According to r2SCAN, VNiIrPt in Pmmm has a unit cell volume of 53.00 Å³ and a number of formula units Z of 1.
At the rev-vdW-DF2 level, gray As shows a unit cell volume (hexagonal axes, 6 atoms) of 132.9 Å³.
At the r2SCAN level, Y2TiIn2 in Immm shows a conventional cell volume (10 atoms) of 262.5 Å³.
At the PBEsol level, PbSiF6 in R-3 shows a unit-cell volume (hexagonal axes) of 319.2 Å³, a number of formula units Z of 3 and a volume per atom of 13.30 Å³.
According to r2SCAN, RuNbO4 in Pc has a conventional cell volume of 183.1 Å³, a number of atoms in the cell of 12 and a volume per atom of 15.26 Å³.
At the PBEsol level, Rh3Cu6InSn2 in C2/m shows a cell volume V of 336.1 Å³ and a number of atoms in the cell of 24.
According to r2SCAN+rVV10, Mg2Ti(CN2)N2 in Pm has a cell volume (16 atoms) of 162.2 Å³.
According to PBEsol, Zr2WSi2 in P4/mbm has a volume of the conventional unit cell of 166.8 Å³ and a number of formula units Z of 2.
At the r2SCAN level, RbCaVO4 in P21/m shows a unit cell volume of 244.9 Å³ and a number of formula units Z of 2.
According to rVV10, CaGe2AsP in P2/m has a unit cell volume of 229.3 Å³ and a number of formula units Z of 2.
According to r2SCAN, NaGa4 in I4/mmm has a unit cell volume of 196.2 Å³, a number of formula units Z of 2 and a volume per atom of 19.62 Å³.
At the GFN1-xTB (tight binding) level, InGa4N5 in I-4m2 shows a unit cell volume of 273.0 Å³, a number of formula units Z of 2 and a volume per atom of 13.65 Å³.
According to r2SCAN+D3(BJ), Bi3SbTe4S2 in Pm has a conventional cell volume (10 atoms) of 313.8 Å³.
At the HSE06 level, MnAl2GeO6 in R3 shows a conventional cell volume (hexagonal axes, Z = 3) of 279.4 Å³.
According to r2SCANh, α-BiFeO3 has a volume of the conventional unit cell (hexagonal axes) of 372.6 Å³ and a number of formula units Z of 6.
At the PBEsol level, NaAcS2 in I41/amd shows a conventional cell volume (16 atoms) of 431.8 Å³.